{"compound": "InAg3Mg2", "space_group": "P-3m1, #164", "method": "r2SCAN", "unit cell volume (Z = 1) [Å³]": 110.8}
{"compound": "ZnCrN2", "space_group": "P63mc", "method": "PET-OMat-S (machine-learned potential)", "cell volume [Å³]": 74.36, "number of atoms in the cell": 8, "volume per atom [Å³]": 9.295}
{"compound": "Sn2Au2Ba", "space_group": "P2_1/m, #11", "method": "PET-OMat-S (machine-learned potential)", "unit cell volume (Z = 2) [Å³]": 271.9, "volume per atom [Å³]": 27.19}
{"compound": "C4H16Cl4FeN2", "space_group": "P2_1/c, #14", "method": "SevenNet-l3i5+D3(BJ) (machine-learned potential)", "cell volume V (108 atoms) [Å³]": 1166}
{"compound": "Li2VO5P", "space_group": "C2/c, #15", "method": "r2SCAN+U", "conventional cell volume [Å³]": 365.8, "number of formula units Z": 4}
{"compound": "tetragonal lanthanum oxyfluoride", "space_group": "P4/nmm, #129", "method": "r2SCAN", "cell volume (Z = 2) [Å³]": 95.52}
{"compound": "α-Zr", "space_group": "P63/mmc", "method": "PBEsol", "conventional cell volume [Å³]": 44.99, "number of atoms in the cell": 2, "volume per atom [Å³]": 22.50}
{"compound": "FeMn4Ta5", "space_group": "P4/mmm, #123", "method": "LDA", "cell volume [Å³]": 135.5, "number of atoms in the cell": 10}
{"compound": "SrMgCuSi2", "space_group": "I-4m2", "method": "r2SCAN+D3(BJ)-ATM", "unit cell volume [Å³]": 193.5, "number of formula units Z": 2}
{"compound": "K2ZrO2(O2)", "space_group": "P-1", "method": "r2SCAN", "cell volume (Z = 2) [Å³]": 235.1}
{"compound": "NiCoVSi3", "space_group": "R3m, #160", "method": "r2SCAN", "conventional cell volume (hexagonal axes, 18 atoms) [Å³]": 233.2}
{"compound": "SrSe11O23", "space_group": "Pm, #6", "method": "r2SCAN+rVV10", "volume of the unit cell (35 atoms) [Å³]": 511.3}
{"compound": "Cr3Rh7", "space_group": "C2/m", "method": "r2SCAN", "cell volume [Å³]": 271.4, "number of atoms in the cell": 20, "volume per atom [Å³]": 13.57}
{"compound": "Zn4HfCd", "space_group": "P6/mmm, #191", "method": "r2SCAN+D3(BJ)-ATM", "unit cell volume [Å³]": 98.62, "number of formula units Z": 1, "volume per atom [Å³]": 16.44}
{"compound": "Cu5GdBa2S6", "space_group": "C2/m, #12", "method": "r2SCAN", "unit-cell volume [Å³]": 567.8, "number of atoms in the cell": 28, "volume per atom [Å³]": 20.28}
{"compound": "Li3SbSe2S2", "space_group": "Fmm2", "method": "TPSSh", "cell volume [Å³]": 748.3, "number of atoms in the cell": 32, "volume per atom [Å³]": 23.38}